Simulation summary

perovskite-type NdRh3B
functional: CHGNet 0.3.0 (machine-learned potential)
cell volume (5 atoms): 77.55 Å³

KBiTi2O6 in #28
functional: MS2
cell volume: 248.6 Å³
number of formula units Z: 2

Ni2CuAl4 in #139
functional: r2SCAN meta-GGA
cell volume (Z = 2): 186.5 Å³

Ba2Cu2STeF2 in #99
functional: PET-MAD-S 1.6 (machine-learned potential)
cell volume (Z = 1): 167.9 Å³

rubidium tetrafluoroaluminate (RbAlF4) in #127
functional: DFT (PBEsol)
cell volume (12 atoms): 166.4 Å³
volume per atom: 13.86 Å³

Na2OsZnC6N6 in #225
functional: DFT-LDA
cell volume: 1141 Å³
number of formula units Z: 4

Pb2Ge7Si3 in P3m1
functional: PET-OMat-S (machine-learned potential)
cell volume: 309.6 Å³
number of formula units Z: 1

LuNi3 in #221
functional: r2SCAN meta-GGA
cell volume (4 atoms): 53.40 Å³

Sb4Se3Te3 in #8
functional: DFT (PBEsol)
cell volume: 569.3 Å³
number of formula units Z: 2

MgAg5 in #155
functional: r2SCAN meta-GGA
cell volume (hexagonal axes): 313.4 Å³
number of atoms in the cell: 18

Y3Se2SF3 in #155
functional: SevenNet-l3i5 (machine-learned potential)
cell volume (hexagonal axes, Z = 3): 485.3 Å³

Ti2CuAl in #11
functional: EAM (force field)
remark: doubtful: it relaxed to a cell whose proportions differ from the given one's by over 8%
cell volume (Z = 2): 128.2 Å³

AgAlTeSe in #24
functional: PET-MAD-S 1.6+D3(BJ) (machine-learned potential)
cell volume: 432.6 Å³
number of formula units Z: 4
volume per atom: 27.04 Å³

Ba3CuZn3 in #12
functional: r2SCAN meta-GGA
cell volume (28 atoms): 861.3 Å³

Ba2BeO3 in #64
functional: r2SCAN meta-GGA
cell volume: 747.8 Å³
number of formula units Z: 8

Ti2Sn2S7Se in #156
functional: rVV10
cell volume (12 atoms): 265.6 Å³

Fe5AlSi4 in #123
functional: PET-OMat-S (machine-learned potential)
cell volume (10 atoms): 106.9 Å³

SrCaPt2Ga in #5
functional: DFT (PBEsol)
cell volume: 218.9 Å³
number of atoms in the cell: 10
volume per atom: 21.89 Å³

W3TiSSe7 in #156
functional: PBE+D3(BJ)
cell volume (Z = 1): 237.2 Å³
volume per atom: 19.77 Å³

Hf10C6As5 in #194
functional: r2SCAN meta-GGA
cell volume (Z = 2): 642.6 Å³

LiCaIn2 in #216
functional: DFT (PBEsol)
cell volume: 368.7 Å³
number of formula units Z: 4

YInAlN3 in #4
functional: DFT (PBE)
cell volume: 175.7 Å³
number of atoms in the cell: 12

ReSSe in #216
functional: r2SCAN meta-GGA
cell volume (48 atoms): 913.7 Å³

SrMnCoSi2 in #123
functional: r2SCAN meta-GGA
cell volume: 353.4 Å³
number of atoms in the cell: 20